Computed values

When sulfur at the nitrogen position in c-BN is calculated with HSE06 hybrid DFT (remark: shallow levels aren't counted), the only stable charge is 1 e.